First-principles data

| formula | symmetry | method | remark | result |
|---|---|---|---|---|
| tetragonal FeAs$_{2}$ (iron diarsenide) | No. 140 | HISS | - | unit cell volume (Z = 4) 160.9 Å³ |
| orthorhombic molybdenum monoboride | - | DFT (PBEsol) | - | unit cell volume 81.46 Å³; number of atoms in the cell 8 |
| orthorhombic CoKO$_{2}$ | No. 67 | PET-OMat-S (machine-learned potential) | - | unit cell volume 238.1 Å³; number of formula units Z 4 |
| tetragonal AlTlPAs | No. 109 | PET-OMat-S (machine-learned potential) | - | unit cell volume (Z = 4) 341.6 Å³ |
| ZrNbVW | F-43m | r2SCAN+D3(BJ) | - | unit cell volume 269.0 Å³; number of atoms in the cell 16; volume per atom 16.81 Å³ |
| orthorhombic Pt$_{2}$Cr | No. 71 | r2SCAN meta-GGA | not the ground state; doubtful | unit cell volume (6 atoms) 83.66 Å³ |
| orthorhombic Pd$_{2}$Ti | No. 71 | DFT-LDA | doubtful: it relaxed to a cell whose proportions differ from the given one's by over 8% | unit cell volume (Z = 2) 86.29 Å³ |
| monoclinic Sr$_{3}$RbAsI$_{4}$ | No. 11 | r2SCAN meta-GGA | - | unit cell volume (Z = 2) 794.3 Å³ |
| rhombohedral BiNa$_{2}$CsF$_{6}$ | No. 146 | HISS+SOC | - | unit cell volume (hexagonal axes, 30 atoms) 526.8 Å³ |
| γ-magnesium orthosilicate | - | rigid-ion Morse (force field) | - | unit cell volume 542.0 Å³; number of formula units Z 8 |
| orthorhombic Ir$_{2}$TbB$_{2}$ | No. 70 | MACE-MPA-0 (machine-learned potential) | - | unit cell volume (Z = 8) 593.5 Å³; volume per atom 14.84 Å³ |
| C6H15Cl3N3Sc | P21/m | r2SCAN+rVV10 | - | unit cell volume 613.2 Å³; number of atoms in the cell 56 |
| wurtzite mercury telluride | - | SevenNet-l3i5 (machine-learned potential) | - | unit cell volume 148.1 Å³; number of formula units Z 2 |
| K2PbSnO3 | R3 | r2SCAN meta-GGA | - | unit cell volume (hexagonal axes, 21 atoms) 461.4 Å³; volume per atom 21.97 Å³ |
| Ti4AuSiC2 | P-6m2 | r2SCAN meta-GGA | - | unit cell volume (8 atoms) 106.8 Å³; volume per atom 13.35 Å³ |
| hexagonal AlTa$_{2}$HfB$_{4}$ | No. 194 | r2SCAN meta-GGA | - | unit cell volume 183.5 Å³; number of atoms in the cell 16; volume per atom 11.47 Å³ |
| RaBa2Cl6 | P-62m | r2SCAN+rVV10 | - | unit cell volume 266.9 Å³; number of atoms in the cell 9 |
| Rh7Ir | Fm-3m | r2SCAN meta-GGA | - | unit cell volume 440.6 Å³; number of formula units Z 4 |
| cubic BiAuSr | No. 216 | r2SCAN meta-GGA | - | unit cell volume 364.0 Å³; number of formula units Z 4 |
| orthorhombic BiSrBa | No. 44 | DFT (PBEsol) | - | unit cell volume (12 atoms) 488.8 Å³; volume per atom 40.73 Å³ |
| triclinic C$_{5}$H$_{10}$PN | No. 1 | r2SCAN+D4 | - | unit cell volume 168.3 Å³; number of formula units Z 1 |
| trigonal Sr(IO$_{3}$)$_{2}$ (strontium iodate) | No. 165 | r2SCAN+rVV10 | - | unit cell volume 307.1 Å³; number of formula units Z 2; volume per atom 17.06 Å³ |
| trigonal Hg$_{8}$SeTe$_{7}$ | No. 156 | DFT (PBEsol) | - | unit cell volume (16 atoms) 541.0 Å³ |
| tetragonal NiScO$_{3}$ | No. 99 | DFT (PBEsol) | - | unit cell volume (Z = 1) 52.04 Å³ |